First-principles data

With r2SCAN meta-GGA, we obtain for MgP4O11 (P21/c) a number of electrons in occupied 3p states per P atom of 1.1, a centre of gravity of the occupied P 3p states with respect to the top of the valence band of -5.94 eV, a number of electrons in occupied 2p states per O atom of 5.0 and a centre of gravity of the occupied O 2p states with respect to the top of the valence band of -3.09 eV.

With r2SCAN+U, we obtain for NiGa2O4 (Imma) a number of electrons in occupied 2p states per O atom of 5.0 and a centre of gravity of the occupied O 2p states with respect to the top of the valence band of -3.17 eV.

Calculations on RbGe3TaO9 (P-6c2) with r2SCAN meta-GGA yield a number of electrons in occupied 5d states per Ta atom of 2.3, a centre of gravity of the occupied Ta 5d states with respect to the top of the valence band of -3.50 eV, a number of electrons in occupied 2p states per O atom of 5.0 and a centre of gravity of the occupied O 2p states with respect to the top of the valence band of -2.21 eV.

With r2SCAN meta-GGA, we obtain for Y3Pd12Bi (P4/mmm) a number of electrons in occupied 6p states per Bi atom of 2.9 and a bismuth 6p band centre (filled states only, Fermi level at zero) of -4.67 eV.